{"compound": "YMg4Rh2", "space_group": "P42/mnm", "method": "r²SCAN", "unit cell volume [Å³]": 274.4, "number of formula units Z": 2}
{"compound": "L10 PtMn", "method": "SevenNet-l3i5 (machine-learned potential)", "unit cell volume (Z = 1) [Å³]": 30.43, "volume per atom [Å³]": 15.21}
{"compound": "V2O5", "space_group": "P-1", "method": "PBE+D3(BJ)", "unit cell volume [Å³]": 186.1, "number of atoms in the cell": 14, "volume per atom [Å³]": 13.29}
{"compound": "Co4Pd3Pt3Ni2", "space_group": "P1", "method": "GGA-PBEsol", "unit cell volume [Å³]": 154.4, "number of formula units Z": 1}